First-principles data

Q: What does r²SCAN give for CaScPd2 (No. 123)?
A: The volume of the conventional unit cell is 78.92 Å³, the number of atoms in the cell is 4 and the volume per atom is 19.73 Å³.

Task: estimate the PET-MAD-S 1.6 (machine-learned potential) result for CdSb2 (No. 33).
Answer: unit-cell volume 428.8 Å³, number of formula units Z 4 and volume per atom 35.73 Å³

Q: What does r2SCAN+rVV10 give for delafossite CuRhO2 (R-3m)?
A: The conventional cell volume (hexagonal axes, 12 atoms) is 139.0 Å³.

Q: What does GGA-PBE give for CoPdNi (No. 107)?
A: The unit cell volume is 74.96 Å³, the number of atoms in the cell is 6 and the volume per atom is 12.49 Å³.